Calculated properties

1. ordered In₀.₂₅Ga₀.₅Al₀.₂₅As [R3m, no. 160]: SCAN cell volume V (hexagonal axes) 578.1 Å³, number of atoms in the cell 24
2. AgPbInS3 [Cm]: SCAN+rVV10 cell volume V (Z = 2) 317.1 Å³, volume per atom 26.43 Å³
3. MgCd₄O₅ (magnesium cadmium oxide) [I4/m, no. 87]: HSE06 cell volume V 247.2 Å³, number of formula units Z 2, volume per atom 12.36 Å³
4. delafossite CuInO₂: PET-OMAD-S (machine-learned potential) cell volume V (hexagonal axes) 163.8 Å³, number of formula units Z 3